- Rh2Sn (space group Pnma), 119Sn Mössbauer spectrum: r²SCAN isomer shift (IS) at the Sn site relative to CaSnO$_{3}$ or SnO$_{2}$ 1.38 mm/s, Sn quadrupole splitting -0.84 mm/s, EFG tensor eigenvalue V$_{zz}$ for Sn 10.1 ×10²¹ V/m², Sn-site field-gradient asymmetry parameter 0.13